Simulation summary

SrNiSi4O10 (space group P4/ncc)
functional: HSE06
total spin moment: 2.00 μB/formula unit

KNH7B (space group R3m)
functional: PBE
total spin moment: 0.00 μB/formula unit

Hf11AuZn12O36 (space group P1)
functional: HSE06
remark: the magnetic order is undecided
total spin moment: 1.00 μB/formula unit

ZnTeO4 (space group P4/m)
functional: r²SCAN
total spin moment: 0.00 μB/formula unit